* Al7As3S6 (F222), Be at the Al position: r2SCAN+rVV10, against HSE06's band edges dopant acceptor level above the VBM 0.80 eV, deepest defect level measured from the nearest band edge 0.80 eV